Simulation summary

Hf2ZrV3N6 (#189) by MS-B86bl => volume of the unit cell 123.8 Å³, number of atoms in the cell 12
ZrTi2SSe5 (#8) by rVV10 => volume of the unit cell (18 atoms) 418.6 Å³, volume per atom 23.26 Å³
LaYGaSn (#38) by LDA => volume of the unit cell 210.8 Å³, number of formula units Z 2, volume per atom 26.35 Å³
SnSi4C5 (#160) by GFN1-xTB (tight binding) => volume of the unit cell (hexagonal axes) 349.7 Å³, number of formula units Z 3, volume per atom 11.66 Å³
Ni4MgSi (#187) by PBE => volume of the unit cell 70.32 Å³, number of formula units Z 1
Cd2Hg2S3Se (Amm2) by r2SCAN => volume of the unit cell (16 atoms) 424.7 Å³
Na2CdI4 (I-42m) by PET-OMat-S (machine-learned potential) => volume of the unit cell (14 atoms) 695.1 Å³, volume per atom 49.65 Å³
YPdSn (#189) by r2SCAN => volume of the unit cell (Z = 3) 195.8 Å³, volume per atom 21.76 Å³